Q: What does DFT-r2SCAN give for rhombohedral CaZn2SeO6 in No. 146?
A: The cell volume V (hexagonal axes, Z = 3) is 330.3 Å³.